Computed values

DFT (r2SCAN) gives Ru2Nb3O10 (space group P42/mnm, No. 136) a conventional cell volume of 338.7 Å³ and a number of atoms in the cell of 30.
rev-vdW-DF2 gives In2S2Te (space group R3m) a conventional cell volume (hexagonal axes, Z = 3) of 378.7 Å³ and a volume per atom of 25.25 Å³.
PET-OMat-S (machine-learned potential) gives Ba4Tl3InAs4 (space group Cm, No. 8) a conventional cell volume of 840.5 Å³ and a number of atoms in the cell of 24.
DFT (PBEsol) predicts that Hf7SiC2N2 (space group Pmm2, No. 25) has a conventional cell volume of 182.2 Å³, a number of formula units Z of 1 and a volume per atom of 15.19 Å³.
DFT (r2SCAN) predicts that NaTlIn (space group P63mc) has a conventional cell volume of 164.8 Å³, a number of atoms in the cell of 6 and a volume per atom of 27.47 Å³.
DFT (r2SCAN) predicts that YBCO (YBa2Cu3O7) has a conventional cell volume (Z = 1) of 171.8 Å³.
PET-OMAD-S (machine-learned potential) predicts that AgAl (space group I41/amd) has a conventional cell volume of 129.0 Å³ and a number of atoms in the cell of 8.
PET-MAD-S 1.6 (machine-learned potential) gives Mg3Sc6Hf2Ti (space group Cmmm, No. 65) a conventional cell volume (Z = 2) of 556.5 Å³.